DFT results

DFT-HSE06 predicts that the (001) surface of Ta2Pt4Ni3 (C2/m) (7.5 Å film) (remark: doubtful: it includes the strain energy of another functional's geometry) has a surface energy σ of 2.51 J/m².